Compound & Symmetry & Method & Result \\
\hline
SnGeSiN4 & I212121 & PET-OMAD-S (machine-learned potential) & bulk modulus B_0 173 GPa \\
MgPb5 & R-3c & r2SCAN & heat of formation 0.01 eV/atom \\